Computed values

compound, symmetry, system, theory, electronic specific heat coefficient [mJ/(mol K²)]
MgCu₂WN₄, I-42m, uniaxially strained by -3% along [100], PBEsol+DMFT, 8.960
FeNi7B4, Cmm2, -, PBEsol+DMFT, 40.86